Calculations on AuAgCuMg in F-43m with r²SCAN yield an average QTAIM atomic volume of Mg of 5.5 Å³, an average QTAIM atomic volume of Cu of 13.2 Å³, an average QTAIM atomic volume of Ag of 19.8 Å³ and an average QTAIM atomic volume of Au of 24.7 Å³. Calculations on Rh2Lu2O7 in Fd-3m with r²SCAN yield an average QTAIM atomic volume of Lu of 11.6 Å³, an average QTAIM atomic volume of Rh of 11.1 Å³ and an average QTAIM atomic volume of O of 11.5 Å³. Calculations on C10H10Cl4N6Zn in Cmc2_1 with r2SCAN+rVV10 yield an average QTAIM atomic volume of Zn of 12.2 Å³, an average QTAIM atomic volume of C of 9.8 Å³, an average QTAIM atomic volume of N of 14.4 Å³, an average QTAIM atomic volume of H of 4.8 Å³ and an average QTAIM atomic volume of Cl of 32.8 Å³. With r²SCAN, we obtain for Ti2Bi in Cmcm an average QTAIM atomic volume of Ti of 14.7 Å³ and an average QTAIM atomic volume of Bi of 29.6 Å³. Calculations on YCoC2 in Cmcm with r²SCAN yield an average QTAIM atomic volume of Y of 13.5 Å³, an average QTAIM atomic volume of Co of 11.7 Å³ and an average QTAIM atomic volume of C of 10.3 Å³. With r²SCAN, we obtain for Al3K4Si3O12 in P-43n an average QTAIM atomic volume of K of 25.4 Å³, an average QTAIM atomic volume of Al of 3.5 Å³, an average QTAIM atomic volume of Si of 2.8 Å³ and an average QTAIM atomic volume of O of 19.8 Å³. With r²SCAN, we obtain for Na(O2)2 in P4/mbm an average QTAIM atomic volume of Na of 8.3 Å³ and an average QTAIM atomic volume of O of 13.8 Å³. With r²SCAN, we obtain for TiMnPd4 in C2/m an average QTAIM atomic volume of Ti of 9.5 Å³, an average QTAIM atomic volume of Mn of 11.2 Å³ and an average QTAIM atomic volume of Pd of 17.2 Å³. With r2SCAN+rVV10, we obtain for BiTlI4 in C2/c an average QTAIM atomic volume of Tl of 33.4 Å³, an average QTAIM atomic volume of Bi of 24.6 Å³ and an average QTAIM atomic volume of I of 50.6 Å³. Calculations on AlAg3 in Imm2 with r²SCAN yield an average QTAIM atomic volume of Ag of 18.4 Å³ and an average QTAIM atomic volume of Al of 11.6 Å³. With r2SCAN+U+rVV10, we obtain for CrAgCsCl6 in C2 an average QTAIM atomic volume of Cs of 38.6 Å³, an average QTAIM atomic volume of Ag of 16.8 Å³, an average QTAIM atomic volume of Cr of 9.1 Å³ and an average QTAIM atomic volume of Cl of 30.2 Å³. Calculations on WFeSi in Pnma with r²SCAN yield an average QTAIM atomic volume of W of 15.1 Å³, an average QTAIM atomic volume of Fe of 10.9 Å³ and an average QTAIM atomic volume of Si of 12.6 Å³. Calculations on Bi4In3Ba in C2/m with r2SCAN+rVV10 yield an average QTAIM atomic volume of Ba of 31.9 Å³, an average QTAIM atomic volume of In of 27.6 Å³ and an average QTAIM atomic volume of Bi of 36.5 Å³. Calculations on MoSr3O6 in R-3 with r²SCAN yield an average QTAIM atomic volume of Sr of 17.5 Å³, an average QTAIM atomic volume of Mo of 8.6 Å³ and an average QTAIM atomic volume of O of 16.4 Å³. Calculations on Pd2Y5Te in I4/mcm with r²SCAN yield an average QTAIM atomic volume of Y of 19.2 Å³, an average QTAIM atomic volume of Pd of 33.5 Å³ and an average QTAIM atomic volume of Te of 41.3 Å³. Calculations on Al3Au4AgLa2 in P-4m2 with r²SCAN yield an average QTAIM atomic volume of La of 22.6 Å³, an average QTAIM atomic volume of Ag of 19.5 Å³, an average QTAIM atomic volume of Au of 29.9 Å³ and an average QTAIM atomic volume of Al of 9.7 Å³. With r²SCAN, we obtain for TiCuLaBaO6 in Pmma an average QTAIM atomic volume of Ba of 19.9 Å³, an average QTAIM atomic volume of La of 17.6 Å³, an average QTAIM atomic volume of Cu of 7.1 Å³, an average QTAIM atomic volume of Ti of 6.8 Å³ and an average QTAIM atomic volume of O of 11.6 Å³. Calculations on Ga4AuPd3Sr2 in P-4m2 with r²SCAN yield an average QTAIM atomic volume of Sr of 18.5 Å³, an average QTAIM atomic volume of Pd of 23.9 Å³, an average QTAIM atomic volume of Au of 25.1 Å³ and an average QTAIM atomic volume of Ga of 17.4 Å³. With r2SCAN+U, we obtain for Mn3Mg8O11 in R-3m an average QTAIM atomic volume of Mg of 4.5 Å³, an average QTAIM atomic volume of Mn of 9.3 Å³ and an average QTAIM atomic volume of O of 13.7 Å³. With r²SCAN, we obtain for Al4Pt4Pd5 in I4/m an average QTAIM atomic volume of Pd of 17.4 Å³, an average QTAIM atomic volume of Pt of 20.2 Å³ and an average QTAIM atomic volume of Al of 5.2 Å³. With r²SCAN, we obtain for Sn2CrZr6 in P-62m an average QTAIM atomic volume of Zr of 18.9 Å³, an average QTAIM atomic volume of Cr of 24.0 Å³ and an average QTAIM atomic volume of Sn of 31.2 Å³. With r2SCAN+rVV10, we obtain for C18H24N4O8S2 in P-1 an average QTAIM atomic volume of C of 10.4 Å³, an average QTAIM atomic volume of H of 4.7 Å³, an average QTAIM atomic volume of O of 18.0 Å³, an average QTAIM atomic volume of N of 13.7 Å³ and an average QTAIM atomic volume of S of 5.0 Å³. With r²SCAN, we obtain for AlCu2La6 in Immm an average QTAIM atomic volume of La of 30.5 Å³, an average QTAIM atomic volume of Cu of 25.4 Å³ and an average QTAIM atomic volume of Al of 38.2 Å³. With r²SCAN, we obtain for BePt2Lu in Cmcm an average QTAIM atomic volume of Lu of 13.9 Å³, an average QTAIM atomic volume of Pt of 24.8 Å³ and an average QTAIM atomic volume of Be of 2.1 Å³. With r²SCAN, we obtain for MnMo5 in Cmmm an average QTAIM atomic volume of Mo of 15.9 Å³ and an average QTAIM atomic volume of Mn of 12.2 Å³. Calculations on C10H16Li4N2O10 in P-1 with r2SCAN+rVV10 yield an average QTAIM atomic volume of Li of 3.0 Å³, an average QTAIM atomic volume of C of 6.3 Å³, an average QTAIM atomic volume of O of 16.9 Å³, an average QTAIM atomic volume of N of 10.0 Å³ and an average QTAIM atomic volume of H of 5.2 Å³. With r²SCAN, we obtain for SnTaHf2 in P4/mmm an average QTAIM atomic volume of Hf of 16.9 Å³, an average QTAIM atomic volume of Ta of 22.7 Å³ and an average QTAIM atomic volume of Sn of 26.1 Å³. Calculations on UKRb2S4 in P2/m with r2SCAN+rVV10 yield an average QTAIM atomic volume of Rb of 29.3 Å³, an average QTAIM atomic volume of K of 20.2 Å³, an average QTAIM atomic volume of U of 19.2 Å³ and an average QTAIM atomic volume of S of 34.7 Å³. With r2SCAN+rVV10, we obtain for Tb6Br7 in C2/m an average QTAIM atomic volume of Tb of 24.6 Å³ and an average QTAIM atomic volume of Br of 33.6 Å³. Calculations on C3H6AgClN4 in Pnma with r2SCAN+rVV10 yield an average QTAIM atomic volume of Ag of 23.6 Å³, an average QTAIM atomic volume of C of 9.1 Å³, an average QTAIM atomic volume of N of 10.9 Å³, an average QTAIM atomic volume of H of 5.9 Å³ and an average QTAIM atomic volume of Cl of 30.8 Å³. Calculations on V2Te3 in R-3c with r²SCAN yield an average QTAIM atomic volume of V of 12.1 Å³ and an average QTAIM atomic volume of Te of 33.9 Å³. With r2SCAN+rVV10, we obtain for Sn2TlKBr6 in R3 an average QTAIM atomic volume of K of 23.3 Å³, an average QTAIM atomic volume of Tl of 35.4 Å³, an average QTAIM atomic volume of Sn of 26.2 Å³ and an average QTAIM atomic volume of Br of 39.9 Å³.